Simulation summary

At the DFT-PBE level, triuranium silicide (No. 225) shows a total spin moment of 0.00 μB/formula unit.